Cd₄YBa [P6/mmm] | r2SCAN | shear modulus 19 GPa | Young's modulus 49 GPa
Cu₂NiCa₂ [Immm] | r2SCAN | shear modulus 25.2 GPa | Young's modulus 66.5 GPa | Poisson ratio 0.32 | density 4.62 g/cm³ | hydrostatic bulk modulus 59.9 GPa | universal anisotropy index 1.1
Y2RhPt3Al4 [P-4m2] | r2SCAN | shear modulus 30.6 GPa | Young's modulus 85.5 GPa | Poisson ratio 0.40 | density 8.95 g/cm³ | hydrostatic bulk modulus 140 GPa | universal anisotropy index 3.0
Ga₆Ni₄Sr [P-6m2] | r2SCAN | shear modulus 54.2 GPa | Young's modulus 140 GPa | Poisson ratio 0.29 | density 7.41 g/cm³ | hydrostatic bulk modulus 112 GPa | universal anisotropy index 0.02
ordered Mg₀.₄Zn₀.₆TiO₃ [R-3] | r2SCAN+U | shear modulus 76 GPa | Young's modulus 202 GPa
Fe₄Hf₄Ge₇ [I4/mmm] | r2SCAN | shear modulus 90 GPa | Young's modulus 223 GPa
SnGe₄Si₂ [P-1] | r2SCAN | shear modulus 53 GPa | Young's modulus 127 GPa
CaScPdPt [F-43m] | r2SCAN | shear modulus 31.4 GPa | Young's modulus 85.2 GPa | Poisson ratio 0.36 | density 8.41 g/cm³ | hydrostatic bulk modulus 101 GPa | universal anisotropy index 0.00
Chevrel-phase Mo₆DySe₈ | r2SCAN | shear modulus 39.5 GPa | Young's modulus 102 GPa | Poisson ratio 0.29 | density 7.38 g/cm³ | hydrostatic bulk modulus 77.0 GPa | universal anisotropy index 1.0
CrSnO₄B [Pnma] | r2SCAN+U | shear modulus 60.8 GPa | Young's modulus 151 GPa | Poisson ratio 0.24 | density 4.86 g/cm³ | hydrostatic bulk modulus 92.8 GPa | universal anisotropy index 1.8
Zr₃Te₂ [I4/mmm] | r2SCAN+rVV10 | shear modulus 38 GPa | Young's modulus 92 GPa
GaZn₃AgS₅ [P1] | r2SCAN+rVV10 | shear modulus 29 GPa | Young's modulus 77 GPa
Mn₃P₄O₁₄ [P1] | r2SCAN+U | shear modulus 25.6 GPa | Young's modulus 63.1 GPa | Poisson ratio 0.23 | density 2.90 g/cm³ | hydrostatic bulk modulus 22.3 GPa | universal anisotropy index 5.5
Au₂SrF₈ [I-4] | r2SCAN | shear modulus 8.9 GPa | Young's modulus 24.0 GPa | Poisson ratio 0.36 | density 6.30 g/cm³ | hydrostatic bulk modulus 27.2 GPa | universal anisotropy index 1.3
RuAs₃O₉ [P-1] | r2SCAN | shear modulus 21.6 GPa | Young's modulus 48.2 GPa | Poisson ratio 0.11 | density 3.79 g/cm³ | hydrostatic bulk modulus 17.0 GPa | universal anisotropy index 2.4
NASICON-type AgHf₂P₃O₁₂ | r2SCAN | shear modulus 50.1 GPa | Young's modulus 132 GPa | Poisson ratio 0.32 | density 4.87 g/cm³ | hydrostatic bulk modulus 123 GPa | universal anisotropy index 0.30
Cu₈Mn [I4/mmm] | r2SCAN | shear modulus 54.9 GPa | Young's modulus 147 GPa | Poisson ratio 0.34 | density 8.78 g/cm³ | hydrostatic bulk modulus 151 GPa | universal anisotropy index 1.9
WHfO₄ [P2₁] | r2SCAN+U | shear modulus 101 GPa | Young's modulus 267 GPa
ordered Ta₀.₁Nb₀.₉ [P4/mmm] | r2SCAN | shear modulus 25.7 GPa | Young's modulus 73.6 GPa | Poisson ratio 0.43 | density 9.37 g/cm³ | hydrostatic bulk modulus 177 GPa | universal anisotropy index 2.7
Al₁₀Ca₇ [R-3m] | r2SCAN | shear modulus 30.2 GPa | Young's modulus 74.2 GPa | Poisson ratio 0.23 | density 2.20 g/cm³ | hydrostatic bulk modulus 45.3 GPa | universal anisotropy index 0.42
ordered Cu₂Cd₀.₅Zn₀.₅SnS₄ [P-42m] | r2SCAN+rVV10 | shear modulus 27 GPa | Young's modulus 74 GPa
NbNaS₂ [P6₃/mmc] | r2SCAN | shear modulus 54.6 GPa | Young's modulus 134 GPa | Poisson ratio 0.23 | density 4.18 g/cm³ | hydrostatic bulk modulus 82.7 GPa | universal anisotropy index 0.14
CrGaTe₃ [Pnma] | r2SCAN+rVV10 | shear modulus 16.5 GPa | Young's modulus 41.5 GPa | Poisson ratio 0.26 | density 5.67 g/cm³ | hydrostatic bulk modulus 27.5 GPa | universal anisotropy index 1.0
Li8CoO6 [P63cm] | r2SCAN+U | shear modulus 52.0 GPa | Young's modulus 128 GPa | Poisson ratio 0.23 | density 2.51 g/cm³ | hydrostatic bulk modulus 79.9 GPa | universal anisotropy index 0.04
C₇H₁₀O₆ [P2₁] | r2SCAN+rVV10 | shear modulus 6.5 GPa | Young's modulus 17.1 GPa | Poisson ratio 0.32 | density 1.68 g/cm³ | hydrostatic bulk modulus 14.7 GPa | universal anisotropy index 5.1
Mg₂K₃F₇ [I4/mmm] | r2SCAN+rVV10 | shear modulus 35 GPa | Young's modulus 89 GPa
Co₄LaCaP₄ [P4/mmm] | r2SCAN | shear modulus 72.0 GPa | Young's modulus 176 GPa | Poisson ratio 0.22 | density 5.96 g/cm³ | hydrostatic bulk modulus 99.5 GPa | universal anisotropy index 1.2
ordered Ga₀.₃₇₅Al₀.₆₂₅ [Fmmm] | r2SCAN | shear modulus 19.0 GPa | Young's modulus 52.8 GPa | Poisson ratio 0.39 | density 4.37 g/cm³ | hydrostatic bulk modulus 78.2 GPa | universal anisotropy index 0.52
LaScGa4 [P6/mmm] | r2SCAN | shear modulus 40.7 GPa | Young's modulus 104 GPa | Poisson ratio 0.27 | density 6.31 g/cm³ | hydrostatic bulk modulus 73.0 GPa | universal anisotropy index 4.3
ErLiP₄O₁₂ [C2/c] | r2SCAN | shear modulus 39.0 GPa | Young's modulus 96.6 GPa | Poisson ratio 0.24 | density 3.73 g/cm³ | hydrostatic bulk modulus 60.2 GPa | universal anisotropy index 0.67
BiCoAs [P2₁/c] | r2SCAN | shear modulus 71.7 GPa | Young's modulus 176 GPa | Poisson ratio 0.23 | density 10.1 g/cm³ | hydrostatic bulk modulus 108 GPa | universal anisotropy index 0.58
ordered Hf₀.₅Ti₁.₅Sb [I4mm] | r2SCAN | shear modulus 37.6 GPa | Young's modulus 102 GPa | Poisson ratio 0.36 | density 8.01 g/cm³ | hydrostatic bulk modulus 121 GPa | universal anisotropy index 2.1